We ran r²SCAN on LiRhP (P4/nmm) and found that its Vzz at the Li nucleus is -0.09 ×10²¹ V/m², its asymmetry parameter η of the Li EFG tensor is 0.00, its absolute value of the nuclear quadrupole coupling constant of lithium is 0.083 MHz, its highest NQR transition frequency for Li is 0.042 MHz, its Vzz at the Rh nucleus is 2.47 ×10²¹ V/m² and its asymmetry parameter η of the Rh EFG tensor is 0.00.
When NaCr2ThO8 (I-4m2) is calculated with r2SCAN+U, the antiferromagnetic ordering temperature is 15 K, the mean-field estimate of the ordering temperature is 20 K, the paramagnetic Curie temperature θp is -19 K, the magnon band width is 11 meV and the maximum magnon velocity is 5.6 km s⁻¹.
We ran a dielectric-dependent hybrid with spin–orbit coupling on the interface of K0.5Na0.5Ta0.5Sb0.5O3 with AgTaO3, strained to KNb0.5Sb0.5O3 (001) and found that its band offset VBM(K0.5Na0.5Ta0.5Sb0.5O3) − VBM(AgTaO3) is -0.980 eV, its computed band gap Eg of K0.5Na0.5Ta0.5Sb0.5O3 is 5.19 eV and its computed band gap Eg of AgTaO3 is 3.24 eV.
We ran r2SCAN+U on ZrV2O6 (C2/m) and found that its mass per unit volume is 4.94 g/cm³ and its decomposition energy (negative if stable) is 46 meV/atom.
We ran r²SCAN on Li4Ca3Mn2N6 (C2/m) and found that its computed E_gap is 0.41 eV.
We ran r2SCAN0 on a neutral Ra vacancy in RaSr3S4 (Cmmm) (32-atom cell) and found that its computed widest band gap in the vicinity of the Fermi level is 3.271 eV, its computed energy separation between the highest filled and lowest empty states is 0.713 eV, its net spin magnetization integrated over the cell is 2 Bohr magnetons and its largest atomic spin magnetic moment is 0.405 Bohr magnetons.
When a zinc vacancy in Mg2ZnO3 (P-3m1) is calculated with r2SCAN with HSE06 band edges, the zero-phonon line energy E_ZPL for capture of an electron by the defect with charge -1 is 3.84 eV, the dFC (electron capture, initial charge state -1) is 1.06 eV, the mean phonon energy of the q → q − 1 electron-capture transition with q = -1 is 61 meV, the Huang–Rhys factor (lower bound) for electron capture in the -1 charge state is 17.2, the classical barrier for electron capture by multiphonon emission at a center of charge -1 is 1.83 eV and the peak photon energy emitted if electron capture by the -1 charge state is radiative is 2.78 eV.
When LiCrP2O7 (P21) (at 600 K) is calculated with r2SCAN+U, the cubic force at classical thermal amplitudes (% of harmonic) is 19, the 100 × τ_4ph⁻¹/τ_total⁻¹ for heat-carrying modes is 24 and the percentage contribution of tunneling to thermal conductivity is 23.
We ran r2SCAN+rVV10 shifted to the HSE06 gap on K4Tb3ErS8 (R-3m) and found that its n⊥c (λ = 589 nm) is 2.31 and its refractive index for 589 nm light polarised parallel to the c-axis is 2.17.
When HfRu3B (Pm-3m) is calculated with r²SCAN, the shortest Ru–B bond length is 2.05 angstrom and the shortest Hf–Ru bond length is 2.89 angstrom.
We ran r²SCAN on HfTiInN (P-3m1) and found that its N(EF) including spin-orbit coupling is 0.41 per eV per atom.
When p-type carriers in DyAgTe2 (P-421m) is calculated with r2SCAN with spin–orbit coupling (remark: The undoped crystal's own electrons and holes change the coefficient by 10 μV/K or more up to 10¹⁸ per cm³ at 900 K, and the second set's often at heavier doping and lower temperature too. Those values hang on the gap, and on giving electrons and holes the same relaxation time. r2SCAN usually makes a gap too narrow. In the DFT code and without spin-orbit coupling, HSE06 gives these bands a gap of 1.42 eV), the peak thermoelectric power factor per relaxation time at 300 K for a thermopower magnitude of 100 μV/K or more is 5.9 ×10¹⁰ W/(m K² s) and the peak thermoelectric power factor per relaxation time at 600 K for a thermopower magnitude of 100 μV/K or more is 21 ×10¹⁰ W/(m K² s).
When BiNbO4 (Cmc21) is calculated with GGA-PBEsol, the lowest zone-center optical phonon frequency (negative if imaginary) is -86.99 cm⁻¹, the average high-frequency dielectric constant is 6.606 and the directionally averaged long-wavelength refractive index is 2.570.
When oxygen incorporated on the selenium sublattice in SrTeSe2 (Pm) (2c site at fractional coordinates (-0.01, 0.25, 0.65), growth optimized for forming this defect) is calculated with r2SCAN+rVV10 with HSE06 band edges (remark: further charges may be stable), the defect formation energy ΔHD,q (q = 0, EF = EV) is 1.17 eV and the defect formation energy ΔHD,q (q = -2, EF = EV) is 2.65 eV.
We ran r²SCAN on CuSn(BO3)2 (P-1) and found that its elastic stiffness C45 is -6.5 GPa, its elastic stiffness C46 is 9.1 GPa and its elastic stiffness C56 is -24.6 GPa.
When HfSiC2 (R3m) (uniaxial [0001] strain of +1.5%) is calculated with r²SCAN, the lattice parameter along the a axis is 3.290 angstrom, the unit cell dimension c is 67.50 angstrom, the mass per unit volume is 7.263 g/cm³, the mean nearest-neighbour distance is 1.992 angstrom, the shortest Si–neighbor distance in the first coordination shell is 1.894 angstrom and the distance from Si to its farthest first-shell neighbor is 1.996 angstrom.
When ordered Mg0.5Hg0.5Se (R3m) is calculated with r2SCAN with spin–orbit coupling (remark: The undoped crystal's own electrons and holes change the coefficient by 10 μV/K or more up to 10¹⁸ per cm³ at 600 K and up to 10¹⁹ at 900 K, and the second set's often at heavier doping and lower temperature too. Those values, of which some even have their sign reversed, hang on the gap, and on giving electrons and holes the same relaxation time. r2SCAN usually makes a gap too narrow. HSE06 gives these bands a gap of 1.00 eV), the intrinsic conductivity per unit relaxation time (σ/τ) at T = 300 K is 1.3e-05 ×10¹⁸ per Ω m s, the intrinsic conductivity per unit relaxation time (σ/τ) at T = 600 K is 0.013 ×10¹⁸ per Ω m s and the intrinsic conductivity per unit relaxation time (σ/τ) at T = 900 K is 0.16 ×10¹⁸ per Ω m s.
We ran r²SCAN on Nb2SbO6 (C2/c) and found that its computed band gap including spin-orbit coupling is 0.00 eV.
We ran HSEsol+SOC on the (110) surface of Mg2YAg (F-43m) (7.4 Å film) and found that its electron work function is 3.63 eV.
We ran r2SCAN shifted to the HSE06 gap on CsTl2LaF6 (R3) and found that its absorption threshold for vertical transitions at α = 1 μm⁻¹ is 5.82 eV, its computed offset of the absorption onset above the band gap is 0.35 eV, its absorption threshold for vertical transitions at α = 10 μm⁻¹ is 5.93 eV, its direct optical absorption coefficient α at λ = 589 nm is 0.00 per μm and its η_max of an ideal 0.5 μm thick solar cell (direct transitions only) is 0.0 %.
We ran r²SCAN on BaCuCrSe3 (P21/m) and found that its Vzz at the Ba nucleus is -5.73 ×10²¹ V/m², its asymmetry parameter η of the Ba EFG tensor is 0.05, its absolute value of the nuclear quadrupole coupling constant of barium is 32.7 MHz, its highest NQR transition frequency for Ba is 16.4 MHz, its Vzz at the Cu nucleus is -0.94 ×10²¹ V/m² and its asymmetry parameter η of the Cu EFG tensor is 0.85.
When HfMo2C2 (R-3m) is calculated with MACE-MPA-0 (machine-learned potential), the lowest zone-center optical phonon frequency (negative if imaginary) is 95.20 cm⁻¹.
When RhSi (P21/c) is calculated with HSE06 with spin–orbit coupling, the intrinsic conductivity per unit relaxation time (σ/τ) at T = 300 K is 25 ×10¹⁸ per Ω m s, the intrinsic conductivity per unit relaxation time (σ/τ) at T = 600 K is 27 ×10¹⁸ per Ω m s and the intrinsic conductivity per unit relaxation time (σ/τ) at T = 900 K is 31 ×10¹⁸ per Ω m s.
We ran HSE06 on Sc2SiO5 (P-1) and found that its computed minimum vertical gap between the valence and conduction bands is 5.93 eV.